Simulation summary

[SevenNet-0 (machine-learned potential)] FeTi2S4 (C2/m): unit cell volume (Z = 2) = 220.0 Å³, volume per atom = 15.71 Å³
[PBEsol] rock-salt SrTe: unit cell volume = 288.3 Å³, number of formula units Z = 4
[r²SCAN] Lu3GaSiGe3O14 (C2/m): unit cell volume = 449.0 Å³, number of formula units Z = 2
[PET-OMat-S (machine-learned potential)] NbFeSb (F4̄3m): unit cell volume = 211.9 Å³, number of atoms in the cell = 12
[PET-OMAD-S (machine-learned potential)] BaCaGa₄O₈ (Imm2): unit cell volume = 388.1 Å³, number of formula units Z = 2, volume per atom = 13.86 Å³
[PBEsol] BaSi (Cmcm): unit cell volume = 243.4 Å³, number of atoms in the cell = 8
[r²SCAN] La₄B₄Cl₅ (C2/m): unit cell volume (Z = 2) = 577.7 Å³
[PBEsol] Ba₂Zn₂BiSbF₂ (P4mm): unit cell volume = 189.7 Å³, number of formula units Z = 1
[OFR2] D019 MoIr₃: unit cell volume = 114.4 Å³, number of atoms in the cell = 8
[PBE+D3(BJ)] Se (P3121): unit cell volume (3 atoms) = 72.59 Å³
[SOGGA] Fe₃CuSb₄Te₄ (Pm) (remark: not the ground state): unit cell volume = 322.2 Å³, number of atoms in the cell = 12
[PET-MAD-S 1.6 (machine-learned potential)] Lu₂Sc₆SbAs₇ (Imm2): unit cell volume = 692.7 Å³, number of formula units Z = 2, volume per atom = 21.65 Å³
[PBEsol+D3] MgBeGe2As2P2 (C2): unit cell volume = 326.2 Å³, number of atoms in the cell = 16
[BEEF-vdW] Sr₂AlNbO₆ (I4/m) (remark: doubtful): unit cell volume (20 atoms) = 243.5 Å³
[PET-MAD-S 1.6 (machine-learned potential)] Ba₂HfS₄ (I4/mmm): unit cell volume = 385.8 Å³, number of formula units Z = 2
[PBE] inverse Heusler Fe2CoSi (F-43m): unit cell volume (16 atoms) = 176.0 Å³
[r²SCAN] Lu₃Fe₂Si₂As (Cmcm): unit cell volume = 568.0 Å³, number of atoms in the cell = 32
[r²SCAN] MgCu₇O₈ (Cm): unit cell volume = 360.4 Å³, number of formula units Z = 2
[PBEsol] LiSr₃VO₆ (R3̄c): unit cell volume (hexagonal axes, Z = 6) = 849.4 Å³
[PET-MAD-S 1.6 (machine-learned potential)] Ca₃Hg₃AsP₂ (P6̄2m): unit cell volume = 206.7 Å³, number of formula units Z = 1
[PET-OMat-S (machine-learned potential)] MnFeSe₂ (P3̄m1): unit cell volume = 64.74 Å³, number of atoms in the cell = 4
[PET-OMat-S (machine-learned potential)] Ru₆Co₆CuNi₃ (Fmm2): unit cell volume (64 atoms) = 773.8 Å³
[PBEsol] Ge₃C (P3m1): unit cell volume (8 atoms) = 147.5 Å³
[r²SCAN+D4] Ag₅BiSe₄ (P2/m): unit cell volume (10 atoms) = 224.4 Å³
[HSE06] Na₂Al₂OSe₃ (C2): unit cell volume (Z = 2) = 355.0 Å³
[r²SCAN] VRuAs (P6̄2m): unit cell volume (Z = 3) = 131.6 Å³
[r²SCAN] Y3Ni2PdAl3 (P-6): unit cell volume = 167.7 Å³, number of formula units Z = 1, volume per atom = 18.64 Å³
[r²SCAN] orthorhombic CsPbBr3 (Pnma): unit cell volume (20 atoms) = 769.5 Å³
[r²SCAN] Zr₂PdMn₃Al₂ (P3m1) (remark: doubtful): unit cell volume (Z = 1) = 138.9 Å³
[MS-B86bl] Ta₇W (R3̄m): unit cell volume (hexagonal axes) = 419.0 Å³, number of formula units Z = 3
[r²SCAN] trirutile MgTa₂O₆: unit cell volume = 205.2 Å³, number of atoms in the cell = 18
[r²SCAN] AlBP2 (P-4m2): unit cell volume (Z = 1) = 63.63 Å³, volume per atom = 15.91 Å³